AgLaY (Cmcm) / r²SCAN / calculated band gap: 0.0 eV
amorphous As15Te33S26Se26 / r²SCAN+rVV10 (remark: a learned potential made the glass; this method failed its lab check; its conductivities tend to be low) / Allen-Feldman thermal conductivity at 300 K: 0.138 W/(m K) / thermal diffusivity at 300 K: 0.108 mm²/s
Zr3C2N (P-3m1, no. 164) / PBEsol / lowest optical phonon at the zone centre (negative if imaginary): 143.7 cm⁻¹
Sc2AgGa2 (P4/mbm, no. 127) / r²SCAN / nearest neighbours (Ga–Ga): 2.54 Å / nearest neighbours (Ag–Ga): 2.64 Å / nearest neighbours (Sc–Ga): 2.81 Å
Ag2CuPO4 (P21/c, no. 14) / r²SCAN+rVV10 (remark: the magnetic order is undecided) / net magnetic moment: 0.1 μB per atom
lithium iron phosphate (LiFePO4) (Pnma, no. 62), geometry optimized at the r²SCAN+U level / LC-ωPBE / calculated band gap: 10.2 eV
RbPuTe2 (R-3m, no. 166) / r²SCAN+rVV10 / nearest neighbours (Pu–Te): 3.16 Å / nearest neighbours (Rb–Te): 3.64 Å
LiAg2VSe4 (I-42m) / HSE06 / calculated least direct gap: 1.33 eV / calculated band gap with spin-orbit coupling: 0.85 eV